ZnZr2Ge in P21/m, monoclinic | r2SCAN | mean net atomic charge of Zr from Bader analysis: 1.38 e | mean net atomic charge of Zn from Bader analysis: -1.15 e | mean net atomic charge of Ge from Bader analysis: -1.61 e
IrRh6Mn in P4/mmm, tetragonal | r2SCAN | mean net atomic charge of Mn from Bader analysis: 0.89 e | mean net atomic charge of Rh from Bader analysis: -0.13 e | mean net atomic charge of Ir from Bader analysis: -0.14 e
Ni2RhPt in I4/mmm | r2SCAN | mean net atomic charge of Ni from Bader analysis: 0.32 e | mean net atomic charge of Rh from Bader analysis: -0.09 e | mean net atomic charge of Pt from Bader analysis: -0.56 e
InZr6Sb2 in P-62m, hexagonal | r2SCAN | mean net atomic charge of Zr from Bader analysis: 0.94 e | mean net atomic charge of In from Bader analysis: -1.89 e | mean net atomic charge of Sb from Bader analysis: -1.89 e
AlAuHf2 in Amm2, orthorhombic | r2SCAN | mean net atomic charge of Hf from Bader analysis: 1.19 e | mean net atomic charge of Au from Bader analysis: -2.36 e | mean net atomic charge of Al from Bader analysis: -0.01 e
Zn2CuRu in Fm-3m, cubic | r2SCAN | mean net atomic charge of Ru from Bader analysis: -0.52 e | mean net atomic charge of Cu from Bader analysis: -0.02 e | mean net atomic charge of Zn from Bader analysis: 0.27 e
ZnAu6Ba2Si in Fm-3m, cubic | r2SCAN | mean net atomic charge of Ba from Bader analysis: 1.43 e | mean net atomic charge of Au from Bader analysis: -0.74 e | mean net atomic charge of Zn from Bader analysis: 0.42 e | mean net atomic charge of Si from Bader analysis: 1.17 e
In2AuCuZr2 in Pm, monoclinic | r2SCAN | mean net atomic charge of Zr from Bader analysis: 1.61 e | mean net atomic charge of Cu from Bader analysis: -1.15 e | mean net atomic charge of Au from Bader analysis: -1.81 e | mean net atomic charge of In from Bader analysis: -0.13 e
ordered Sr0.5Ca0.5CuGa in P-3m1, trigonal | r2SCAN | mean net atomic charge of Sr from Bader analysis: 1.36 e | mean net atomic charge of Ca from Bader analysis: 1.37 e | mean net atomic charge of Cu from Bader analysis: -0.75 e | mean net atomic charge of Ga from Bader analysis: -0.62 e
SrCuAg in P-6m2 | r2SCAN | mean net atomic charge of Sr from Bader analysis: 1.38 e | mean net atomic charge of Cu from Bader analysis: -0.55 e | mean net atomic charge of Ag from Bader analysis: -0.82 e
IrCoTiGe in I-4m2, tetragonal | r2SCAN | mean net atomic charge of Ti from Bader analysis: 1.47 e | mean net atomic charge of Co from Bader analysis: -0.18 e | mean net atomic charge of Ir from Bader analysis: -1.32 e | mean net atomic charge of Ge from Bader analysis: 0.03 e
MgCu2SiSe3S in Cm, monoclinic | r2SCAN | mean net atomic charge of Cu from Bader analysis: 0.44 e | mean net atomic charge of Mg from Bader analysis: 1.66 e | mean net atomic charge of Si from Bader analysis: 2.26 e | mean net atomic charge of Se from Bader analysis: -1.16 e | mean net atomic charge of S from Bader analysis: -1.32 e
Mg2SrRb3F9 in P-3m1, trigonal | r2SCAN | mean net atomic charge of Rb from Bader analysis: 0.90 e | mean net atomic charge of Sr from Bader analysis: 1.69 e | mean net atomic charge of Mg from Bader analysis: 1.79 e | mean net atomic charge of F from Bader analysis: -0.89 e
Ba3SrPtBi2 in Immm | r2SCAN+rVV10 | mean net atomic charge of Ba from Bader analysis: 1.28 e | mean net atomic charge of Sr from Bader analysis: 1.35 e | mean net atomic charge of Pt from Bader analysis: -1.47 e | mean net atomic charge of Bi from Bader analysis: -1.86 e
RhLaGe2 in Cmcm, orthorhombic | r2SCAN | mean net atomic charge of La from Bader analysis: 1.56 e | mean net atomic charge of Rh from Bader analysis: -0.92 e | mean net atomic charge of Ge from Bader analysis: -0.32 e
Ga2Zn5Ag4 in C2/m, monoclinic | r2SCAN | mean net atomic charge of Ag from Bader analysis: -0.19 e | mean net atomic charge of Zn from Bader analysis: 0.18 e | mean net atomic charge of Ga from Bader analysis: -0.07 e
Rb3H2I in P-3m1, trigonal | r2SCAN+rVV10 | mean net atomic charge of Rb from Bader analysis: 0.79 e | mean net atomic charge of H from Bader analysis: -0.78 e | mean net atomic charge of I from Bader analysis: -0.81 e
C9H7BrCuN3O2 in P-1, triclinic | r2SCAN+rVV10 | mean net atomic charge of Cu from Bader analysis: 0.57 e | mean net atomic charge of C from Bader analysis: 0.45 e | mean net atomic charge of O from Bader analysis: -1.24 e | mean net atomic charge of N from Bader analysis: -0.99 e | mean net atomic charge of H from Bader analysis: 0.20 e | mean net atomic charge of Br from Bader analysis: -0.59 e
CuFe3Cr8S16 in P-4m2 | r2SCAN | mean net atomic charge of Cu from Bader analysis: 0.60 e | mean net atomic charge of Fe from Bader analysis: 1.15 e | mean net atomic charge of Cr from Bader analysis: 1.41 e | mean net atomic charge of S from Bader analysis: -0.96 e
CuSm2RbSe4 in Cmcm, orthorhombic | r2SCAN+rVV10 | mean net atomic charge of Rb from Bader analysis: 0.80 e | mean net atomic charge of Sm from Bader analysis: 1.86 e | mean net atomic charge of Cu from Bader analysis: 0.34 e | mean net atomic charge of Se from Bader analysis: -1.21 e
In3Pd4Sr2Sb in P-4m2, tetragonal | r2SCAN | mean net atomic charge of Sr from Bader analysis: 1.44 e | mean net atomic charge of Pd from Bader analysis: -0.88 e | mean net atomic charge of In from Bader analysis: 0.27 e | mean net atomic charge of Sb from Bader analysis: -0.18 e
YFe2Si3 in Cmcm | r2SCAN | mean net atomic charge of Y from Bader analysis: 1.62 e | mean net atomic charge of Fe from Bader analysis: -0.35 e | mean net atomic charge of Si from Bader analysis: -0.31 e
ZrTe2Br5 in C2/m, monoclinic | r2SCAN+rVV10 | mean net atomic charge of Zr from Bader analysis: 2.25 e | mean net atomic charge of Te from Bader analysis: 0.34 e | mean net atomic charge of Br from Bader analysis: -0.59 e
IrCoHf2 in P4/mmm, tetragonal | r2SCAN | mean net atomic charge of Hf from Bader analysis: 1.57 e | mean net atomic charge of Co from Bader analysis: -1.24 e | mean net atomic charge of Ir from Bader analysis: -1.89 e